BLYP gives the (11-20) surface of HfZrTi2N4 (R-3m) (4.7 Å film) (remark: doubtful: it includes the strain energy of another functional's geometry) a surface energy of 2.40 J/m².